DFT results

[PBEsol+DMFT] molybdenum diphosphide (MoP2) (Cmc21): γ = 1.419 mJ/(mol K²)